Simulation summary

1. cubic ScTaMoIr in F-43m, same cell size and shape as TiTaMoIr: PBEsol+DMFT coefficient of the T-linear term in the electronic heat capacity 13.560 mJ/(mol K²)